First-principles data

## trigonal BaF6GaIn (P3m1)
r2SCAN results
high-frequency edge of the phonon DOS: 527 cm⁻¹
highest Γ-point LO phonon wavenumber: 524 cm⁻¹
phonon band centre: 219 cm⁻¹
Debye temperature ΘD based on the mean phonon frequency ⟨ω⟩: 420 K
widest gap in the phonon density of states: 42 cm⁻¹
zero-point vibrational energy: 40.8 meV per atom

## orthorhombic Cs2O4Zn3 (Ibam)
r2SCAN results
high-frequency edge of the phonon DOS: 564 cm⁻¹
highest Γ-point LO phonon wavenumber: 555 cm⁻¹
phonon band centre: 241 cm⁻¹
Debye temperature ΘD based on the mean phonon frequency ⟨ω⟩: 462 K
widest gap in the phonon density of states: 31 cm⁻¹
zero-point vibrational energy: 44.7 meV per atom

## rhombohedral CdK4P2 (R-3m)
r2SCAN+rVV10 results
high-frequency edge of the phonon DOS: 380 cm⁻¹
highest Γ-point LO phonon wavenumber: 380 cm⁻¹
phonon band centre: 127 cm⁻¹
Debye temperature ΘD based on the mean phonon frequency ⟨ω⟩: 243 K
widest gap in the phonon density of states: 116 cm⁻¹
zero-point vibrational energy: 23.5 meV per atom

## orthorhombic ZnAlF5·2H2O (Imma)
r2SCAN results
high-frequency edge of the phonon DOS: 3673 cm⁻¹
highest Γ-point LO phonon wavenumber: 3673 cm⁻¹
phonon band centre: 749 cm⁻¹
Debye temperature ΘD based on the mean phonon frequency ⟨ω⟩: 1438 K
widest gap in the phonon density of states: 1843 cm⁻¹
zero-point vibrational energy: 139.4 meV per atom